Calculated properties

We ran r2SCAN meta-GGA on monoclinic Tl3AgMn2Se6 [C2/m] and found that its cell volume V (24 atoms) is 575.3 Å³. When orthorhombic GaAlSb2 [Pmn2_1] is calculated with r2SCAN meta-GGA, the cell volume V (8 atoms) is 233.2 Å³ and the volume per atom is 29.15 Å³. When monoclinic KPr(CO3)2 [C2/c] is calculated with r2SCAN meta-GGA, the cell volume V (Z = 4) is 565.2 Å³. We ran r2SCAN+rVV10 on triclinic C22H14N8O14 [P-1] and found that its cell volume V (58 atoms) is 561.4 Å³. When Ti3P [Pm-3n] is calculated with GGA-PBEsol, the cell volume V is 114.4 Å³ and the number of formula units Z is 2. When rhombohedral GaAlP2 [R3m] is calculated with GGA-PBE, the cell volume V (hexagonal axes) is 250.4 Å³ and the number of atoms in the cell is 12. We ran PET-OMat-S (machine-learned potential) on B1 SrSe and found that its cell volume V is 250.6 Å³ and its number of formula units Z is 4. We ran r2SCAN meta-GGA on tetragonal La2MgNi3P4 [P-4m2] and found that its cell volume V is 165.2 Å³, its number of atoms in the cell is 10 and its volume per atom is 16.52 Å³. We ran r2SCAN+rVV10 on monoclinic NaLi2In3Se3S3 [Cm] and found that its cell volume V (24 atoms) is 497.0 Å³ and its volume per atom is 20.71 Å³. We ran r2SCAN meta-GGA on Ta4SnC2 [Cmcm] and found that its cell volume V (28 atoms) is 411.6 Å³ and its volume per atom is 14.70 Å³. When tetragonal PtCuAl4 [I422] is calculated with GGA-PBE, the cell volume V (Z = 2) is 188.2 Å³. We ran GGA-PBEsol on monoclinic Zr4PtZn [C2/m] and found that its cell volume V is 234.1 Å³ and its number of formula units Z is 2. When orthorhombic Cs2Y2MgZnSe6 [Amm2] is calculated with GGA-PBEsol, the cell volume V (24 atoms) is 716.5 Å³. We ran optB86b-vdW on monoclinic PbB2SO2F2 [Cm] and found that its cell volume V (16 atoms) is 201.7 Å³ and its volume per atom is 12.60 Å³. We ran PET-OMat-S+D3(BJ) (machine-learned potential) on rhombohedral PbSnAs2 [R3m] and found that its cell volume V (hexagonal axes, Z = 3) is 405.8 Å³. We ran r2SCAN+D3(BJ)-ATM on rhombohedral KLuO2 [R-3m] and found that its cell volume V (hexagonal axes, 12 atoms) is 180.8 Å³.